Simulation summary

ScFe2CoC in P4/mmm
functional: r2SCAN
net magnetic moment μ: 0.30 μ_B/atom

PdCrTiO6 in P42nm
functional: r2SCAN
average Bader charge of Pd: 1.58 e
average Bader charge of Cr: 2.10 e
average Bader charge of Ti: 2.37 e
average Bader charge of O: -1.01 e

RuGe2 in C2/m, uniaxial strain ε = +0.5% along [100]
functional: PBEsol
lowest Γ-point phonon frequency excluding acoustic modes (imaginary reported as negative): 120.5 1/cm

Cd3BeS4 in I-42m
functional: r2SCAN
density ρ: 4.47 g/cm3
energy above the lowest-energy combination of other phases: 32 meV atom⁻¹
cohesive energy of the solid: 3.23 eV per atom

K(110)/hexagonal MoS2(0001) stack
functional: r2SCAN+rVV10
remark: this method failed a lab check: work of separation
work of separation (WoS): 0.68 J m⁻²

MgBe5N4 in R3m
functional: HSE06
calculated smallest direct band-gap energy Eg,dir: 4.99 eV

IrMn2Al3 in P4/mmm
functional: r2SCAN
remark: doubtful: it relaxed to a cell whose proportions differ from the given one's by over 8%
net magnetic moment μ: 0.89 μ_B/atom

TiNb3O6 in R-3
functional: HSE06
calculated smallest direct band-gap energy Eg,dir: 1.54 eV

Pd5Pt5Al2 in C2/m
functional: r2SCAN
bulk elastic modulus: 213 GPa

NiSi contact on InAs(001)
functional: r2SCAN
interface energy per unit area: 1.30 J m⁻²

ordered Sr0.5Ca0.5F2 in R-3m, point defect V_Ca
functional: r2SCAN with HSE06 band edges
remark: further charges may be stable
ε(−/2−) − Ev: 3.54 eV
Ec − ε(−/2−): 5.50 eV

FeGa4 in Im-3m
functional: r2SCAN
remark: metallic, and in good metals electrons carry most of the heat
bulk/shear modulus ratio: 1.62
vl: 5.00 km/s
shear wave velocity: 2.91 km/s
mean sound speed: 3.23 km/s
Debye temperature: 374 K
minimum lattice thermal conductivity: 0.91 W m⁻¹ K⁻¹

C4H9Br2NO2 in P212121
functional: r2SCAN+rVV10
average Bader volume per C atom: 7.5 Å^3
average Bader volume per H atom: 5.2 Å^3
average Bader volume per O atom: 16.4 Å^3
average Bader volume per N atom: 13.1 Å^3
average Bader volume per Br atom: 39.7 Å^3

NbPdSi in Pnma
functional: r2SCAN
ΔSC: 0.33 meV
relative width of the superconducting gap distribution: 31 %
λL: 87 nm
coherence length ξ: 120 nm
electronic heat capacity coefficient renormalised by electron-phonon coupling: 6.2 mJ/(K² mol of formula units)
density of states at the Fermi level for both spins: 0.57 per eV per atom

Pt5ZnAl2 in Cmmm
functional: PET-OMat-S (machine-learned potential)
remark: without LO-TO splitting
highest-frequency Γ mode without LO–TO splitting: 246 1/cm

Ta2AgZn in Cmm2
functional: r2SCAN
rigidity modulus: 48.4 GPa
Young's modulus E: 131 GPa
Poisson's ratio ν: 0.35
density ρ: 13.2 g/cm3
bulk modulus of elasticity: 147 GPa
universal anisotropy factor AU: 2.0

Ca2AgF6 in P-1, at 300 K
functional: r2SCAN
phonon thermal conductivity along the a axis: 2.7 W m⁻¹ K⁻¹
κL,b: 2.8 W m⁻¹ K⁻¹
lattice thermal conductivity along the c axis: 3.4 W m⁻¹ K⁻¹

K2MgZr2Se6 in C2/m, at 300 K
functional: r2SCAN+rVV10
cubic anharmonic force as a percentage of the harmonic force at classical thermal displacements: 20
four-phonon scattering as a percentage of all scattering of heat-carrying phonons: 6
percentage of κ_lat carried by phonon coherences: 15

Ag3Bi3TiS8 in R-3m
functional: r2SCAN
rigidity modulus: 19.7 GPa
Young's modulus E: 53.4 GPa
Poisson's ratio ν: 0.35
density ρ: 6.09 g/cm3
bulk modulus of elasticity: 59.1 GPa
universal anisotropy factor AU: 1.9

YTaN2O in Ima2
functional: optB86b-vdW
harmonic mean of the directional hole effective masses: 1.615 mₑ

RbBiNiCl6 in P312
functional: r2SCAN+U+rVV10
energy above the convex hull: 47 meV atom⁻¹
density ρ: 3.43 g/cm3
formation energy with SOC: -1.296 eV per atom

C8H7Co2O6P in Cc
functional: r2SCAN+rVV10 shifted to the HSE06 gap
photon energy at which the direct absorption coefficient reaches 1 μm⁻¹: 3.94 eV
calculated excess of the optical onset over the energy gap: 0.17 eV
photon energy at which the direct absorption coefficient reaches 10 μm⁻¹: 5.68 eV
optical absorption coefficient for vertical transitions at a wavelength of 589 nm: 0.00 per μm
ideal solar cell efficiency for a 0.5 μm thick absorber with direct absorption only: 0.1 %

FeV2Se4 in Cm, at a temperature of 600 K
functional: r2SCAN
ω at 50% κph accumulation (100 nm grains): 58 1/cm
ω at 90% κph accumulation (100 nm grains): 144 1/cm

ZrTiMoCu in F-43m
functional: r2SCAN
R(450 nm): 55 %
R(550 nm): 56 %
R(633 nm): 61 %
R(650 nm): 62 %